Simulation summary

## tetragonal PbF3 (P42/mcm)
r²SCAN results
Pb s character of the valence band edge: 37 %

## trigonal Pb5Mg2Te2I10 (P-3m1)
r²SCAN+rVV10 results
Pb s character of the valence band edge: 21 %

## monoclinic Na3PbF6 (P21/c)
r²SCAN results
Pb s character of the valence band edge: 40 %